Simulation summary

HgCu2GeSe2Te2 [Fmm2, #42] was studied in DFT (PBEsol), where its cell volume (Z = 4) equals 810.2 Å³. CdBa2S3 [Pnma, #62] was studied in PET-MAD-S 1.6 (machine-learned potential), where its cell volume V (Z = 4) equals 682.2 Å³ and its volume per atom equals 28.42 Å³. AlGaMgS3Te [P1, #1] was studied in r2SCAN meta-GGA, where its conventional cell volume equals 173.3 Å³, its number of formula units Z equals 1 and its volume per atom equals 24.76 Å³. Within MACE-MPA-0 (machine-learned potential), CoRu2Sc3 [P4/mmm, #123] is found to have a cell volume V (Z = 1) of 97.42 Å³. Rb3BaBiP4O14 [P21, #4] was studied in r2SCAN meta-GGA, where its unit-cell volume (46 atoms) equals 773.3 Å³ and its volume per atom equals 16.81 Å³. cesium tellurium iodide [Fm-3m, #225] was studied in PET-OMAD-S (machine-learned potential), where its unit-cell volume equals 1556 Å³ and its number of atoms in the cell equals 36. RbCoCl3 [P63/mmc] was studied in r²SCAN+U+rVV10, where its unit-cell volume (10 atoms) equals 247.6 Å³. Within r2SCAN meta-GGA, VTi2ZrSi4 [Pmm2, #25] is found to have a unit cell volume (8 atoms) of 123.0 Å³ and a volume per atom of 15.38 Å³. ScCr4C4 [I4/m] was studied in SevenNet-0 (machine-learned potential), where its volume of the conventional unit cell (18 atoms) equals 183.0 Å³ and its volume per atom equals 10.17 Å³. Within HSE12s, CrVCaB6 [Imm2, #44] is found to have a volume of the unit cell (Z = 2) of 165.5 Å³. Fe9Re [P-6m2, #187] was studied in DFT-LDA, where its cell volume V (Z = 1) equals 101.9 Å³ and its volume per atom equals 10.19 Å³. Within MACE-MPA-0 (machine-learned potential), FeCaOS [Pmmm, #47] is found to have a unit cell volume of 73.26 Å³ and a number of atoms in the cell of 4. Within TM, Sc3Pd2Al3Si [P-62m] is found to have a unit cell volume (9 atoms) of 155.7 Å³ and a volume per atom of 17.30 Å³. Pb2AlTaO6 [R-3] was studied in r2SCAN meta-GGA, where its cell volume V (hexagonal axes, 30 atoms) equals 362.8 Å³. Within SevenNet-0 (machine-learned potential), MnCoPdAu6 [Cm] is found to have a conventional cell volume (18 atoms) of 301.0 Å³ and a volume per atom of 16.72 Å³. Within PET-MAD-S 1.6 (machine-learned potential), spinel magnesium indium oxide [Fd-3m, #227] is found to have a volume of the conventional unit cell of 713.9 Å³ and a number of formula units Z of 8. Within DFT (PBEsol), AlIn4AuSe8 [P-42m, #111] is found to have a unit cell volume (Z = 1) of 379.1 Å³. Within DFT (PBEsol), arsenopyrite-type RuSbS is found to have a unit cell volume (Z = 4) of 216.6 Å³ and a volume per atom of 18.05 Å³. ordered Mg0.125Zn0.875O [Cm, #8] was studied in r2SCAN meta-GGA, where its unit cell volume equals 377.9 Å³, its number of atoms in the cell equals 32 and its volume per atom equals 11.81 Å³. ordered Zr2.5Ti0.5Si2 [P4/m, #83] was studied in DFT (PBEsol), where its cell volume equals 177.1 Å³ and its number of atoms in the cell equals 10. Within DFT (PBEsol), Hf5Ti3C2N4 [P1] is found to have a unit cell volume (14 atoms) of 173.4 Å³. Within r2SCAN meta-GGA, HfAl2MgO6 [R3, #146] is found to have a unit cell volume (hexagonal axes) of 289.6 Å³, a number of atoms in the cell of 30 and a volume per atom of 9.655 Å³. Within PBE+D3(BJ), K5PH2 [P4/mmm, #123] is found to have a unit-cell volume of 241.6 Å³, a number of formula units Z of 1 and a volume per atom of 30.20 Å³. Within MACE-MPA-0 (machine-learned potential), Fe2SrSiP [I4mm, #107] is found to have a unit cell volume (Z = 2) of 166.3 Å³ and a volume per atom of 16.63 Å³.